Computed values

According to r2SCAN meta-GGA, LuMn2Si2 (I4/mmm) has a volume of the conventional unit cell of 152.6 Å³ and a number of formula units Z of 2.
According to r2SCAN+rVV10, orthorhombic Ba<sub>3</sub>Zn<sub>2</sub>In<sub>3</sub> (Cmcm) has a unit cell volume of 1019 Å³ and a number of atoms in the cell of 32.
According to DFT (PBE), MnCoAs (P-62m) has a conventional cell volume (Z = 3) of 115.6 Å³.
At the r2SCAN meta-GGA level, Cs3CdH5 (I4/mcm) shows a unit cell volume of 891.0 Å³ and a number of formula units Z of 4.
At the r2SCAN+rVV10 level, Cs2RbBr3 (Immm) shows a unit cell volume of 537.0 Å³ and a number of atoms in the cell of 12.
At the DFT (PBEsol) level, tetragonal Zr<sub>2</sub>Ta<sub>2</sub>Rh (I4/mmm) shows a cell volume V of 182.0 Å³ and a number of formula units Z of 2.
According to r2SCAN meta-GGA, Zr31N32 (Pm-3m) has a volume of the unit cell of 768.0 Å³ and a number of atoms in the cell of 63.
At the r2SCAN meta-GGA level, rhombohedral yttrium(II) oxide (R-3m) shows a conventional cell volume (hexagonal axes) of 216.8 Å³ and a number of formula units Z of 6.
According to DFT (PBE), monoclinic Sm<sub>2</sub>Mn<sub>3</sub>Sb<sub>4</sub>S<sub>12</sub> (C2/m) has a volume of the conventional unit cell of 933.2 Å³, a number of formula units Z of 2 and a volume per atom of 22.22 Å³.
At the BEEF-vdW level, hexagonal MgLuZn (P-62m) shows a unit cell volume of 197.7 Å³ and a number of atoms in the cell of 9.
At the BEEF-vdW level, ottemannite ditin trisulfide shows a unit cell volume (Z = 4) of 522.0 Å³.
According to DFT (PBE), orthorhombic LuNiIn<sub>2</sub>Al<sub>2</sub> (Cmcm) has a conventional cell volume (Z = 4) of 469.9 Å³ and a volume per atom of 19.58 Å³.
At the r2SCAN meta-GGA level, trigonal Ba<sub>6</sub>PdPt (P-31c) shows a unit-cell volume of 802.2 Å³ and a number of atoms in the cell of 16.
At the r2SCAN meta-GGA level, cubic rubidium hexafluorotantalate(V) (Fm-3m) shows a unit-cell volume (32 atoms) of 840.7 Å³.
According to MACE-MPA-0+D3(BJ) (machine-learned potential), rhombohedral NaKH<sub>2</sub> (R3m) has a unit-cell volume (hexagonal axes) of 207.0 Å³, a number of formula units Z of 3 and a volume per atom of 17.25 Å³.
According to SevenNet-0 (machine-learned potential), trigonal zinc(II) sulfide (P3m1) has a unit cell volume (16 atoms) of 324.1 Å³.